InCuBi2O6 [P21/c] by r²SCAN+rVV10 → volume per atom 12.6 Å^3/atom